With r²SCAN, we obtain for Sc3Pt2Zn (P-3m1) a volume-specific absorption cross-section σ_abs/V of a small sphere in H₂O (400–700 nm) of 26 μm²/μm³ and a volume-specific absorption cross-section σ_abs/V of a small sphere in H₂O (700–1350 nm) of 6.1 μm²/μm³.
Calculations on ordered W₀.₅Mo₀.₅Rh (Pmm2) with r²SCAN yield a volume-specific absorption cross-section σ_abs/V of a small sphere in H₂O (400–700 nm) of 7.4 μm²/μm³ and a volume-specific absorption cross-section σ_abs/V of a small sphere in H₂O (700–1350 nm) of 4.3 μm²/μm³.
With r²SCAN, we obtain for Y₄SnCBi (Cmcm) a volume-specific absorption cross-section σ_abs/V of a small sphere in H₂O (400–700 nm) of 14 μm²/μm³ and a volume-specific absorption cross-section σ_abs/V of a small sphere in H₂O (700–1350 nm) of 7.5 μm²/μm³.
With r2SCAN+rVV10, we obtain for Au₂BiSb₃ (R3̄) a volume-specific absorption cross-section σ_abs/V of a small sphere in H₂O (400–700 nm) of 9.8 μm²/μm³ and a volume-specific absorption cross-section σ_abs/V of a small sphere in H₂O (700–1350 nm) of 3.6 μm²/μm³.
With r²SCAN, we obtain for LiMg3Zn (Cmcm) a volume-specific absorption cross-section σ_abs/V of a small sphere in H₂O (400–700 nm) of 7.1 μm²/μm³ and a volume-specific absorption cross-section σ_abs/V of a small sphere in H₂O (700–1350 nm) of 3.4 μm²/μm³.
With r²SCAN, we obtain for CaRhPdP₂ (I4̄m2) a volume-specific absorption cross-section σ_abs/V of a small sphere in H₂O (400–700 nm) of 18 μm²/μm³ and a volume-specific absorption cross-section σ_abs/V of a small sphere in H₂O (700–1350 nm) of 5.4 μm²/μm³.
Calculations on CrMnNi₂ (I4/mmm) with r²SCAN yield a volume-specific absorption cross-section σ_abs/V of a small sphere in H₂O (400–700 nm) of 8.1 μm²/μm³ and a volume-specific absorption cross-section σ_abs/V of a small sphere in H₂O (700–1350 nm) of 2.5 μm²/μm³.
Calculations on Gd₃Ni₂ (C2/m) with r²SCAN yield a volume-specific absorption cross-section σ_abs/V of a small sphere in H₂O (400–700 nm) of 18 μm²/μm³ and a volume-specific absorption cross-section σ_abs/V of a small sphere in H₂O (700–1350 nm) of 5.8 μm²/μm³.
With r2SCAN+rVV10, we obtain for La₆As₃TeSe₂ (C2/m) a volume-specific absorption cross-section σ_abs/V of a small sphere in H₂O (400–700 nm) of 8.5 μm²/μm³ and a volume-specific absorption cross-section σ_abs/V of a small sphere in H₂O (700–1350 nm) of 21 μm²/μm³.
With r²SCAN, we obtain for SrCu2Au10 (Fmmm) a volume-specific absorption cross-section σ_abs/V of a small sphere in H₂O (400–700 nm) of 27 μm²/μm³ and a volume-specific absorption cross-section σ_abs/V of a small sphere in H₂O (700–1350 nm) of 3.2 μm²/μm³.
With r²SCAN, we obtain for MgAu3Sn (Pmmn) a volume-specific absorption cross-section σ_abs/V of a small sphere in H₂O (400–700 nm) of 15 μm²/μm³ and a volume-specific absorption cross-section σ_abs/V of a small sphere in H₂O (700–1350 nm) of 2.3 μm²/μm³.
Calculations on YRhAu₂ (I4̄m2) with r²SCAN yield a volume-specific absorption cross-section σ_abs/V of a small sphere in H₂O (400–700 nm) of 13 μm²/μm³ and a volume-specific absorption cross-section σ_abs/V of a small sphere in H₂O (700–1350 nm) of 3.7 μm²/μm³.